Compound	Symmetry	System	Theory	Remark	Result	observed
MnPdAsO6	No. 15	-	r²SCAN + SOC	-	spin magnetisation 0.51 T	-
YBiTe3	R3m	-	r²SCAN and r²SCAN+rVV10	-	highest polar longitudinal frequency 194 cm-1	-
Lu3Al2	P42/mnm	-	DFT (r2SCAN)	-	states at the Fermi level per eV per atom of its element (Lu 5d) 0.75; states at the Fermi level per eV per atom of its element (Lu 4f) 0.002; states at the Fermi level per eV per atom of its element (Al 3p) 0.22	-
MgCdSe2	No. 115	-	r²SCAN+rVV10	-	mean phonon frequency (Mg) 249 cm-1; mean phonon frequency (Cd) 100 cm-1; mean phonon frequency (Se) 142 cm-1	-
CsSi(P2O7)F	No. 4	calculated at 600 K	DFT (r2SCAN)	-	median speed (heat carriers along the worst direction) 1.6 km/s; median lifetime (heat carriers along the worst direction) 4.9 ps	-
V2Cr6Mn	No. 12	-	DFT (r2SCAN)	-	net moment 0.0 μB/atom	-
defect chalcopyrite CdGa2Se4	-	-	r²SCAN and r²SCAN+rVV10	-	highest polar longitudinal frequency 274 cm-1	-
MgInGaTe4	No. 82	-	HSE06 + SOC	-	undoped conductivity over relaxation time (a, 900 K) 7.6e-05 ×10¹⁸ per Ω m s; undoped conductivity over relaxation time (c, 900 K) 5.5e-05 ×10¹⁸ per Ω m s	-
ZrFeGa	No. 74	-	DFT (r2SCAN)	-	mean interband ε2 from 800 to 2500 nm 36	-
PbSe2	No. 205	p-type conduction	r²SCAN + SOC	The undoped crystal's own electrons and holes change the coefficient by 10 μV/K or more up to 10¹⁸ per cm³ at 300 K, up to 10¹⁹ at 600 K and up to 10¹⁹ at 900 K, and the second set's often at heavier doping and lower temperature too. Those values hang on the gap, and on giving electrons and holes the same relaxation time. r2SCAN usually makes a gap too narrow. HSE06 gives these bands a gap of 0.32 eV	Seebeck coefficient at 600 K (doping 1e+18 per cm³) 123 μV/K; Seebeck coefficient at 600 K (doping 1e+19 per cm³) 213 μV/K; Seebeck coefficient at 600 K (doping 1e+20 per cm³) 107 μV/K	-
C14H10N4	No. 2	-	r²SCAN+rVV10 shifted to the HSE06 gap	-	onset of direct absorption at 1 per μm 3.54 eV; calculated onset above band gap 0.07 eV; direct absorption at 589 nm 0.00 per μm; efficiency of an ideal solar cell 0.5 μm thick by direct absorption 1.1 %	-
hexagonal perovskite Ba5Nb4O15	-	with r2SCAN cell and atomic positions	PBEsol with its own U and V	-	calculated band gap 3.7 eV	band gap = 3.85 eV (layered perovskite)
La2FeIr4P3	P-4m2	-	r²SCAN + SOC	-	magnetic anisotropy constant 3.00 MJ/m³; magnetic anisotropy energy 3.2 meV per magnetic atom	-
In3GaAsBi3	No. 160	-	DFT (LDA)	-	energy of formation 0.0 eV/atom	-
Cu2BCl6	No. 72	-	r²SCAN+U+rVV10	-	plasma frequency 0.60 eV; rms Fermi velocity 1.87 ×10⁵ m/s; resistivity times mean free path 271 ×10⁻¹⁶ Ω m²; lowest plasma frequency 0.21 eV; highest plasma frequency 0.97 eV; resistivity times mean free path along best axis 109 ×10⁻¹⁶ Ω m²	-
Sc11Nb3O24	No. 1	p-type conduction	HSE06 + SOC	-	Seebeck coefficient at 600 K (doping 1e+18 per cm³) 763 μV/K; Seebeck coefficient at 600 K (doping 1e+19 per cm³) 565 μV/K; Seebeck coefficient at 600 K (doping 1e+20 per cm³) 368 μV/K; Seebeck coefficient at 600 K (doping 1e+21 per cm³) 178 μV/K	-